Calculated properties

hexagonal Zr3PdAl3Ge2 in P-62m / PBEsol+DMFT / electronic specific heat coefficient 20.790 mJ/(mol K²)
melt-quenched amorphous Hf24.8Y15.2O35.4N24.6 / r2SCAN+rVV10 (remark: a learned potential made the glass) / vibrational entropy at 300 K 2.60 k_B per atom / zero point energy E_ZP 63.9 meV atom⁻¹
tetragonal ZrTi3N4 in I4/mmm / PBEsol+DMFT / electronic specific heat coefficient 9.608 mJ/(mol K²)
La5Mg4Sn in P4/mmm / r2SCAN / distance to the convex hull 58 meV atom⁻¹ / cohesive energy per atom 3.24 eV per atom / N(E_F) 0.87 per eV per atom / γ_bare 20.5 mJ/(mol K²) / density ρ 4.80 g cm⁻³ / formation enthalpy with spin-orbit coupling -0.264 eV per atom